Calculated properties

At the HSE06 level, SnSrP2O8 (#147) shows a unit cell volume of 156.7 Å³ and a number of atoms in the cell of 12.
At the r²SCAN level, ZnPdSc2 (#123) shows a volume of the conventional unit cell (4 atoms) of 72.60 Å³.
At the GFN1-xTB (tight binding) level, Mo3ReS4Se4 (P3m1) (remark: doubtful: it relaxed to a cell whose proportions differ from the given one's by over 8%) shows a unit cell volume of 224.4 Å³, a number of formula units Z of 1 and a volume per atom of 18.70 Å³.
At the r²SCAN level, LaYO3 (Pmn21) shows a volume of the unit cell of 286.7 Å³ and a number of atoms in the cell of 20.
According to r²SCAN, BaGe2 (#74) has a volume of the conventional unit cell of 681.1 Å³, a number of atoms in the cell of 24 and a volume per atom of 28.38 Å³.
At the HSE06 level, Ti2Cu3Al (Cmmm) (remark: doubtful) shows a cell volume of 169.3 Å³, a number of formula units Z of 2 and a volume per atom of 14.11 Å³.
At the rev-vdW-DF2 level, MnWSe4 (#12) shows a volume of the conventional unit cell of 245.2 Å³ and a number of atoms in the cell of 12.
According to r²SCAN, Na2W3Mo3Se6 (P-6) has a cell volume V of 301.3 Å³ and a number of atoms in the cell of 14.
According to r²SCAN, AlB2P3 (#186) has a unit cell volume (12 atoms) of 172.6 Å³ and a volume per atom of 14.38 Å³.
According to PET-OMat-S (machine-learned potential), Ta4Ti3VFe4 (P2/m) has a volume of the unit cell (12 atoms) of 175.9 Å³.
According to PBEsol, Pd2ZrHfGe4 (#99) has a cell volume V (8 atoms) of 133.9 Å³ and a volume per atom of 16.73 Å³.
According to r²SCAN, Cu2RbO3 (#141) has a cell volume of 346.3 Å³, a number of atoms in the cell of 24 and a volume per atom of 14.43 Å³.
According to r2SCAN+rVV10, B2 BiIn has a unit cell volume (Z = 1) of 57.00 Å³.
According to optB86b-vdW, Bi3InS6 (R3m) has a unit-cell volume (hexagonal axes, 30 atoms) of 754.8 Å³ and a volume per atom of 25.16 Å³.
At the r²SCAN level, CrTiGeC (#186) shows a volume of the conventional unit cell (8 atoms) of 101.1 Å³.
At the r²SCAN level, PtLuSi (#62) shows a volume of the conventional unit cell of 212.5 Å³, a number of atoms in the cell of 12 and a volume per atom of 17.71 Å³.
According to PBEsol, MoNb7W4 (#139) has a unit-cell volume (Z = 2) of 398.2 Å³ and a volume per atom of 16.59 Å³.
At the SevenNet-l3i5 (machine-learned potential) level, Al2CuNi2 (#156) shows a unit cell volume (Z = 2) of 134.7 Å³.
At the r²SCAN level, ZrSe2 (#12) shows a unit cell volume of 262.3 Å³ and a number of formula units Z of 4.
At the r²SCAN level, fluorite-type SrCl2 shows a unit cell volume (12 atoms) of 342.1 Å³.
According to SevenNet-l3i5 (machine-learned potential), AgLuZn (P-62m) (remark: doubtful: it relaxed to a cell whose proportions differ from the given one's by over 8%) has a cell volume V of 181.2 Å³ and a number of atoms in the cell of 9.
At the PET-MAD-S 1.6 (machine-learned potential) level, schiavinatoite (BNbO4) shows a volume of the conventional unit cell of 212.6 Å³, a number of formula units Z of 4 and a volume per atom of 8.860 Å³.
At the LDA level, Al4InRh5 (#123) shows a conventional cell volume of 135.2 Å³ and a number of atoms in the cell of 10.
According to PET-MAD-S 1.6 (machine-learned potential), BaAgZnGa2 (I-4m2) has a unit cell volume (Z = 2) of 225.0 Å³.
At the r²SCAN level, Co4LaBaAs4 (#123) shows a unit cell volume of 186.1 Å³, a number of atoms in the cell of 10 and a volume per atom of 18.61 Å³.
According to r²SCAN, HfV3O6 (R-3) has a conventional cell volume (hexagonal axes) of 711.4 Å³ and a number of formula units Z of 6.
At the PBEsol level, Al4As3Sb (#115) shows a cell volume V of 194.6 Å³ and a number of formula units Z of 1.
According to r²SCAN, Ni4AlCa (#216) has a unit cell volume (Z = 4) of 320.5 Å³.
According to r2SCAN+D3, PbCl2-type SnCl2 has a unit cell volume of 319.3 Å³ and a number of formula units Z of 4.
According to PBEsol+SOC, wurtzite MgS (P63mc) has a unit cell volume (Z = 2) of 90.08 Å³ and a volume per atom of 22.52 Å³.
According to MACE-MPA-0 (machine-learned potential), Co12MoTaTi2 (#42) has a volume of the conventional unit cell of 760.7 Å³ and a number of atoms in the cell of 64.
At the MACE-MPA-0 (machine-learned potential) level, Y3Sb2S (#164) shows a unit-cell volume (Z = 1) of 161.8 Å³.